{"compound": "LiBePS4", "space_group": "I-4", "method": "GGA-PBEsol", "unit-cell volume [Å³]": 261.4, "number of atoms in the cell": 14}
{"compound": "Sc4Se3Te3", "space_group": "Cm", "method": "rVV10", "unit-cell volume [Å³]": 546.1, "number of atoms in the cell": 20}
{"compound": "orthorhombic MoAlB", "space_group": "Cmcm", "method": "GGA-PBE", "unit-cell volume [Å³]": 147.6, "number of atoms in the cell": 12, "volume per atom [Å³]": 12.30}
{"compound": "tetragonal BeAl2S4", "space_group": "I-4", "method": "HSE", "unit-cell volume [Å³]": 267.7, "number of formula units Z": 2}
{"compound": "cubic IrRe3", "space_group": "Pm-3m", "method": "vdW-DF-cx", "unit-cell volume (4 atoms) [Å³]": 57.80}
{"compound": "orthorhombic ZnInF3", "space_group": "Cmcm", "method": "r2SCAN+rVV10", "unit-cell volume (Z = 4) [Å³]": 289.6}
{"compound": "orthorhombic ZrOF2", "space_group": "Imma", "method": "GGA-PBE", "unit-cell volume [Å³]": 215.8, "number of formula units Z": 4, "volume per atom [Å³]": 13.49}
{"compound": "monoclinic Zn5SeS3Te", "space_group": "Cm", "method": "GGA-PBEsol", "unit-cell volume [Å³]": 427.6, "number of atoms in the cell": 20}
{"compound": "CsLaTi2Se6", "space_group": "P-6m2", "method": "PET-OMat-S (machine-learned potential)", "unit-cell volume (Z = 1) [Å³]": 253.6, "volume per atom [Å³]": 25.36}
{"compound": "monoclinic Tm13In2", "space_group": "C2/m", "method": "r2SCAN+rVV10", "unit-cell volume (Z = 4) [Å³]": 1691}
{"compound": "tetragonal HfGe", "space_group": "I41/amd", "method": "r²SCAN", "unit-cell volume (Z = 8) [Å³]": 290.2}
{"compound": "Sn2SiGeS4Se4", "space_group": "C2", "method": "MACE-MPA-0 (machine-learned potential)", "unit-cell volume [Å³]": 687.1, "number of formula units Z": 2}
{"compound": "hexagonal InBN2", "space_group": "P-6m2", "method": "rev-vdW-DF2", "unit-cell volume [Å³]": 57.90, "number of formula units Z": 1}
{"compound": "Pt3Te2", "space_group": "Cmcm", "method": "r²SCAN", "unit-cell volume [Å³]": 399.2, "number of atoms in the cell": 20}
{"compound": "cubic MgNbCoIr", "space_group": "F-43m", "method": "r²SCAN", "unit-cell volume [Å³]": 237.8, "number of formula units Z": 4}
{"compound": "rhombohedral Ga2Al2P3Sb", "space_group": "R3m", "method": "GFN1-xTB (tight binding)", "unit-cell volume (hexagonal axes) [Å³]": 551.4, "number of formula units Z": 3}